{"compound": "InAs₂Se₆", "space_group": "C2/c", "method": "r2SCAN+rVV10", "elastic tensor component C44 [GPa]": 4.4, "elastic tensor component C55 [GPa]": 11.0, "elastic tensor component C66 [GPa]": 16.1, "elastic tensor component C15 [GPa]": 14.4, "elastic tensor component C25 [GPa]": 5.5, "elastic tensor component C35 [GPa]": 6.9}
{"compound": "K₂Cr₃Cl₂F₆", "space_group": "P2₁/c", "method": "r2SCAN+U", "elastic tensor component C44 [GPa]": 22.0, "elastic tensor component C55 [GPa]": 23.9, "elastic tensor component C66 [GPa]": 19.9, "elastic tensor component C15 [GPa]": -5.0, "elastic tensor component C25 [GPa]": -3.8, "elastic tensor component C35 [GPa]": -19.8}
{"compound": "CsMn₄Cl₉", "space_group": "I4₁/a", "method": "r2SCAN+U+rVV10", "elastic tensor component C16 [GPa]": -1.8}
{"compound": "Ba2PH", "space_group": "P21/c", "method": "r2SCAN+rVV10", "elastic tensor component C44 [GPa]": 19.6, "elastic tensor component C55 [GPa]": 19.5, "elastic tensor component C66 [GPa]": 21.6, "elastic tensor component C15 [GPa]": 3.7, "elastic tensor component C25 [GPa]": -4.6, "elastic tensor component C35 [GPa]": 3.2}
{"compound": "C₁₄H₂₀CuN₄O₁₂Zn", "space_group": "P1̄", "method": "r2SCAN+rVV10", "elastic tensor component C24 [GPa]": 1.6, "elastic tensor component C25 [GPa]": 3.4, "elastic tensor component C26 [GPa]": 8.5, "elastic tensor component C34 [GPa]": -5.6, "elastic tensor component C35 [GPa]": 6.7, "elastic tensor component C36 [GPa]": -1.9}
{"compound": "Ba₄SrAl₆", "space_group": "P6̄m2", "method": "r²SCAN", "elastic tensor component C11 [GPa]": 52.7, "elastic tensor component C12 [GPa]": 9.7, "elastic tensor component C13 [GPa]": 20.6, "elastic tensor component C33 [GPa]": 58.8, "elastic tensor component C44 [GPa]": 13.4}
{"compound": "LaAg₃Al", "space_group": "I4mm", "method": "r²SCAN", "elastic tensor component C11 [GPa]": 81.9, "elastic tensor component C12 [GPa]": 65.2, "elastic tensor component C13 [GPa]": 74.3, "elastic tensor component C33 [GPa]": 95.7, "elastic tensor component C44 [GPa]": 23.8, "elastic tensor component C66 [GPa]": 12.4}
{"compound": "Sr₂PtAuIn₄", "space_group": "Amm2", "method": "r²SCAN", "elastic tensor component C11 [GPa]": 84.6, "elastic tensor component C12 [GPa]": 56.9, "elastic tensor component C13 [GPa]": 26.1, "elastic tensor component C22 [GPa]": 107, "elastic tensor component C23 [GPa]": 43.6, "elastic tensor component C33 [GPa]": 69.3}
{"compound": "Mg₂CoN₂", "space_group": "C2/m", "method": "r²SCAN", "elastic tensor component C11 [GPa]": 163, "elastic tensor component C12 [GPa]": 77.4, "elastic tensor component C13 [GPa]": 33.5, "elastic tensor component C22 [GPa]": 263, "elastic tensor component C23 [GPa]": 88.2, "elastic tensor component C33 [GPa]": 214}
{"compound": "VAlB₄", "space_group": "P6/mmm", "method": "r²SCAN", "elastic tensor component C11 [GPa]": 631, "elastic tensor component C12 [GPa]": 87.9, "elastic tensor component C13 [GPa]": 38.9, "elastic tensor component C33 [GPa]": 446, "elastic tensor component C44 [GPa]": 108}
{"compound": "La₂NiPdAs₂", "space_group": "P6̄m2", "method": "r²SCAN", "elastic tensor component C11 [GPa]": 173, "elastic tensor component C12 [GPa]": 92.9, "elastic tensor component C13 [GPa]": 65.8, "elastic tensor component C33 [GPa]": 128, "elastic tensor component C44 [GPa]": 41.9}
{"compound": "CrRhP", "space_group": "Pnma", "method": "r²SCAN", "elastic tensor component C44 [GPa]": 92.5, "elastic tensor component C55 [GPa]": 94.9, "elastic tensor component C66 [GPa]": 105}
{"compound": "ScPd₇Ge₂", "space_group": "I4/mmm", "method": "r²SCAN", "elastic tensor component C11 [GPa]": 218, "elastic tensor component C12 [GPa]": 140, "elastic tensor component C13 [GPa]": 120, "elastic tensor component C33 [GPa]": 225, "elastic tensor component C44 [GPa]": 45.9, "elastic tensor component C66 [GPa]": 81.8}
{"compound": "ZrCo₅Ga₇", "space_group": "Imm2", "method": "r²SCAN", "elastic tensor component C44 [GPa]": 75.9, "elastic tensor component C55 [GPa]": 69.3, "elastic tensor component C66 [GPa]": 74.3}
{"compound": "CoSn(PO4)2", "space_group": "P21/m", "method": "r2SCAN+U", "elastic tensor component C46 [GPa]": 4.7}
{"compound": "V₆Au₂CN", "space_group": "P4/mmm", "method": "r²SCAN", "elastic tensor component C11 [GPa]": 398, "elastic tensor component C12 [GPa]": 97.6, "elastic tensor component C13 [GPa]": 85.1, "elastic tensor component C33 [GPa]": 399, "elastic tensor component C44 [GPa]": 117, "elastic tensor component C66 [GPa]": 118}
{"compound": "1T-HfS2", "space_group": "P-3m1", "method": "r2SCAN+rVV10", "elastic tensor component C11 [GPa]": 153, "elastic tensor component C12 [GPa]": 28.2, "elastic tensor component C13 [GPa]": 8.3, "elastic tensor component C33 [GPa]": 37.0, "elastic tensor component C44 [GPa]": 10.2, "elastic tensor component C14 [GPa]": -3.2}
{"compound": "TlF₃", "space_group": "Pnma", "method": "r²SCAN", "elastic tensor component C44 [GPa]": 29.1, "elastic tensor component C55 [GPa]": 79.3, "elastic tensor component C66 [GPa]": 29.3}
{"compound": "MnTiTe4", "space_group": "C2/m", "method": "r2SCAN+rVV10", "elastic tensor component C11 [GPa]": 41.7, "elastic tensor component C12 [GPa]": 26.7, "elastic tensor component C13 [GPa]": 20.5, "elastic tensor component C22 [GPa]": 75.9, "elastic tensor component C23 [GPa]": 14.7, "elastic tensor component C33 [GPa]": 70.4}
{"compound": "CdBeTe₂", "space_group": "Cm", "method": "r2SCAN+rVV10 and r2SCAN", "elastic tensor component C44 [GPa]": 26.8, "elastic tensor component C55 [GPa]": 24.7, "elastic tensor component C66 [GPa]": 17.7, "elastic tensor component C15 [GPa]": 1.7, "elastic tensor component C25 [GPa]": 5.1, "elastic tensor component C35 [GPa]": -8.0}
{"compound": "Zr₃PdPt₂In₂Ga", "space_group": "Amm2", "method": "r²SCAN", "elastic tensor component C11 [GPa]": 184, "elastic tensor component C12 [GPa]": 112, "elastic tensor component C13 [GPa]": 126, "elastic tensor component C22 [GPa]": 246, "elastic tensor component C23 [GPa]": 103, "elastic tensor component C33 [GPa]": 240}
{"compound": "Co4RhS8", "space_group": "C2/m", "method": "r²SCAN", "elastic tensor component C11 [GPa]": 94.0, "elastic tensor component C12 [GPa]": 73.8, "elastic tensor component C13 [GPa]": 55.8, "elastic tensor component C22 [GPa]": 179, "elastic tensor component C23 [GPa]": 73.5, "elastic tensor component C33 [GPa]": 202}
{"compound": "Y₆InAs₂Se₃", "space_group": "C2/m", "method": "r2SCAN+rVV10", "elastic tensor component C44 [GPa]": 77.1, "elastic tensor component C55 [GPa]": 39.4, "elastic tensor component C66 [GPa]": 35.3, "elastic tensor component C15 [GPa]": 17.4, "elastic tensor component C25 [GPa]": -10.3, "elastic tensor component C35 [GPa]": -8.0}
{"compound": "LaCoNiSi₂", "space_group": "I4̄m2", "method": "r²SCAN", "elastic tensor component C11 [GPa]": 242, "elastic tensor component C12 [GPa]": 59.5, "elastic tensor component C13 [GPa]": 82.7, "elastic tensor component C33 [GPa]": 166, "elastic tensor component C44 [GPa]": 98.4, "elastic tensor component C66 [GPa]": 81.5}
{"compound": "(NH₄)₂SrFe(CN)₆", "space_group": "P2₁/c", "method": "r2SCAN+rVV10", "elastic tensor component C11 [GPa]": 44.2, "elastic tensor component C12 [GPa]": 31.2, "elastic tensor component C13 [GPa]": 25.3, "elastic tensor component C22 [GPa]": 46.3, "elastic tensor component C23 [GPa]": 24.9, "elastic tensor component C33 [GPa]": 64.6}
{"compound": "SrMg2Ir2B", "space_group": "P4/mmm", "method": "r²SCAN", "elastic tensor component C11 [GPa]": 277, "elastic tensor component C12 [GPa]": 67.2, "elastic tensor component C13 [GPa]": 34.7, "elastic tensor component C33 [GPa]": 105, "elastic tensor component C44 [GPa]": 46.7, "elastic tensor component C66 [GPa]": 63.4}
{"compound": "Rb2MnF6", "space_group": "Fm-3m", "method": "r2SCAN+U", "elastic tensor component C11 [GPa]": 32.8, "elastic tensor component C12 [GPa]": 15.2, "elastic tensor component C44 [GPa]": 9.9}
{"compound": "NaC₆O₂Br₄", "space_group": "P2₁/c", "method": "r2SCAN+rVV10", "elastic tensor component C11 [GPa]": 70.8, "elastic tensor component C12 [GPa]": 12.1, "elastic tensor component C13 [GPa]": 3.7, "elastic tensor component C22 [GPa]": 32.8, "elastic tensor component C23 [GPa]": 8.7, "elastic tensor component C33 [GPa]": 24.1}
{"compound": "NaAu(CN₃S₂)₂·3H₂O", "space_group": "P1̄", "method": "r2SCAN+rVV10", "elastic tensor component C44 [GPa]": 10.2, "elastic tensor component C55 [GPa]": 3.8, "elastic tensor component C66 [GPa]": 4.6, "elastic tensor component C14 [GPa]": 1.8, "elastic tensor component C15 [GPa]": 1.0, "elastic tensor component C16 [GPa]": -0.3}
{"compound": "La4SnSbSe2", "space_group": "P2/m", "method": "r2SCAN+rVV10", "elastic tensor component C46 [GPa]": 19.9}
{"compound": "TbNiGa₂", "space_group": "Cmcm", "method": "r²SCAN", "elastic tensor component C11 [GPa]": 186, "elastic tensor component C12 [GPa]": 76.9, "elastic tensor component C13 [GPa]": 102, "elastic tensor component C22 [GPa]": 136, "elastic tensor component C23 [GPa]": 45.6, "elastic tensor component C33 [GPa]": 170}
{"compound": "TiSn₂Se₆", "space_group": "C2/m", "method": "r2SCAN+rVV10", "elastic tensor component C11 [GPa]": 40.0, "elastic tensor component C12 [GPa]": 20.3, "elastic tensor component C13 [GPa]": 32.0, "elastic tensor component C22 [GPa]": 116, "elastic tensor component C23 [GPa]": 18.2, "elastic tensor component C33 [GPa]": 54.3}